Computed values

When Ge5B2O13 (C2) is calculated with DFT-PBE, the unit cell volume is 1156 Å³ and the number of formula units Z is 2.
We ran r2SCAN+rVV10 on BeSb₂Si₂ (F222, No. 22) and found that its cell volume V (Z = 24) is 2801 Å³ and its volume per atom is 23.34 Å³.
When Y5GeBi4 (I4/m) is calculated with r2SCAN+rVV10, the unit cell volume (20 atoms) is 598.2 Å³.
When NiSb₄Ti₄ (C2/m, No. 12) is calculated with DFT-r2SCAN, the volume of the conventional unit cell is 725.8 Å³ and the number of formula units Z is 4.
We ran PET-OMATPES (a learned potential that was trained on r2SCAN), at its own relaxed structure and not DFT's on rutile-type O₂Ru and found that its unit cell volume (6 atoms) is 62.46 Å³.
When NaSrRhF6 (P312) is calculated with PET-MAD-S 1.6 (machine-learned potential), the unit cell volume (Z = 1) is 135.8 Å³.
We ran TM on CdIn₂O₆Si (R-3, No. 148) and found that its unit cell volume (hexagonal axes, Z = 3) is 344.0 Å³ and its volume per atom is 11.47 Å³.
When ordered Si₀.₅Ge₀.₂₅Sn₀.₂₅ (P3m1, No. 156) is calculated with GFN1-xTB (tight binding), the cell volume V (4 atoms) is 100.3 Å³.
When AuNiO₂ (P6₃/mmc, No. 194) is calculated with DFT-PBEsol, the unit cell volume (Z = 2) is 89.22 Å³.
We ran r2SCAN+U+rVV10 on Fe₁₉O₄₈Si₁₂ (P-1, No. 2) and found that its volume of the unit cell is 861.1 Å³, its number of formula units Z is 1 and its volume per atom is 10.90 Å³.
When PtSiV (F-43m, No. 216) is calculated with DFT-PBE, the cell volume V (Z = 4) is 198.0 Å³.
When In4GaAsSb4 (Imm2) is calculated with DFT-r2SCAN, the unit cell volume is 650.9 Å³ and the number of formula units Z is 2.